film of trigonal SiO2(10-10) on rhombohedral Al2O3(01-12) | r²SCAN+rVV10 | minimum distance across the interface d_min 1.64 Å
film of orthorhombic V3B4(001) on tetragonal TaP(001) | r²SCAN+rVV10 | minimum distance across the interface d_min 2.42 Å | contact potential -0.406 eV
film of hexagonal ScB2(10-11) on cubic SiGe(110) | r²SCAN+rVV10 | minimum distance across the interface d_min 2.02 Å | dipole-induced potential shift at the interface -1.05 eV
film of orthorhombic YSi(010) on trigonal TiS2(0001) | r²SCAN+rVV10 | minimum distance across the interface d_min 2.62 Å | dipole-induced potential shift at the interface -3.38 eV
film of fcc Ag(111) on chalcopyrite AgAlTe2(101) | r²SCAN+rVV10 | minimum distance across the interface d_min 2.72 Å | dipole-induced potential shift at the interface 0.0306 eV
film of cubic ThN(100) on rock-salt NiO(100) | r²SCAN+rVV10 | minimum distance across the interface d_min 2.38 Å | dipole-induced potential shift at the interface -1.63 eV
film of TaN(10-10) [P-6m2] on rhombohedral B6P(10-11) | r²SCAN+rVV10 | minimum distance across the interface d_min 1.54 Å | dipole-induced potential shift at the interface 0.78 eV
film of fcc Au(110) on monoclinic Cu2SiS3(010) | r²SCAN+rVV10 | minimum distance across the interface d_min 2.34 Å | dipole-induced potential shift at the interface -0.170 eV